Calculated properties

r2SCAN+U+rVV10 gives Mn₃Ni₂O₈ (#186) a magnetic moment of 0.00 μB per atom. r2SCAN gives Nb₃O₄V (#223) a magnetic moment of 0.18 μB per atom. r2SCAN gives K5OsO6 (C2/m) a magnetic moment of 0.00 μB per atom. r2SCAN predicts that Mg35P (P-6m2) has a magnetic moment of 0.00 μB per atom. r2SCAN+U gives O₄VW (#2) a magnetic moment of 0.00 μB per atom. r2SCAN gives AcC₂Co (#76) a magnetic moment of 0.00 μB per atom. MGGAC gives Mn2Sn (P-62m) (spins alternating (0001) planes) a magnetic moment of 0.05 μB per atom. In experiments on Mn2Sn (P63/mmc), the saturation moment per atom is 0.9 μB. r2SCAN+U predicts that Co₄FeLa₃O₁₅Sr₂ (#160) has a magnetic moment of 0.44 μB per atom. r2SCAN+U predicts that CoMgO₆Y₂ (#14) has a magnetic moment of 0.00 μB per atom. r2SCAN+rVV10 predicts that Ni₂RhTi (#139) has a magnetic moment of 0.26 μB per atom. r2SCAN+U predicts that Bi₅FeO₁₅Ti₃ (#8) has a magnetic moment of 0.00 μB per atom. r2SCAN+U predicts that V4O7F5 (P1) has a magnetic moment of 0.00 μB per atom. r2SCAN gives Co₂N (dicobalt nitride) (#58) a magnetic moment of 0.00 μB per atom. r2SCAN+rVV10 gives beta-K2SO4-type Cs2SeO4 (Pnma) a magnetic moment of 0.00 μB per atom. r2SCAN+rVV10 predicts that Hg₄SeTe₃ (#115) has a magnetic moment of 0.00 μB per atom. r2SCAN+rVV10 predicts that AuCdKSe₂ (#67) has a magnetic moment of 0.00 μB per atom.